Simulation summary

r2SCAN gives BaCu2Zn5 (Immm) an elastic stiffness C44 of 17.5 GPa, an elastic stiffness C55 of 14.3 GPa and an elastic stiffness C66 of 27.6 GPa.

r2SCAN gives Y5Ir2In (I4/mcm) an elastic stiffness C11 of 96.7 GPa, an elastic stiffness C12 of 64.1 GPa, an elastic stiffness C13 of 48.8 GPa, an elastic stiffness C33 of 80.2 GPa, an elastic stiffness C44 of 29.8 GPa and an elastic stiffness C66 of 28.5 GPa.

r2SCAN gives Rh2PdGa3 (P4/mmm) an elastic stiffness C11 of 292 GPa, an elastic stiffness C12 of 106 GPa, an elastic stiffness C13 of 172 GPa, an elastic stiffness C33 of 204 GPa, an elastic stiffness C44 of 60.3 GPa and an elastic stiffness C66 of 55.2 GPa.

r²SCAN+rVV10 gives MgAl2Te4 (I-4) an elastic stiffness C16 of 0.9 GPa.

r2SCAN gives V5W4Zn (P4/mmm) an elastic stiffness C11 of 343 GPa, an elastic stiffness C12 of 182 GPa, an elastic stiffness C13 of 146 GPa, an elastic stiffness C33 of 277 GPa and an elastic stiffness C66 of 65.1 GPa.

r2SCAN predicts that MgNiCu (Imma) has an elastic stiffness C11 of 200 GPa, an elastic stiffness C12 of 74.8 GPa, an elastic stiffness C13 of 87.8 GPa, an elastic stiffness C22 of 188 GPa, an elastic stiffness C23 of 99.3 GPa and an elastic stiffness C33 of 177 GPa.

r2SCAN gives Pd5In3 (Pbam) an elastic stiffness C44 of 36.9 GPa, an elastic stiffness C55 of 38.9 GPa and an elastic stiffness C66 of 20.1 GPa.

r2SCAN gives Ca2Zn7F18 (P-1) an elastic stiffness C24 of -6.8 GPa, an elastic stiffness C25 of 6.3 GPa, an elastic stiffness C26 of -8.1 GPa, an elastic stiffness C34 of 2.1 GPa, an elastic stiffness C35 of -1.8 GPa and an elastic stiffness C36 of -6.2 GPa.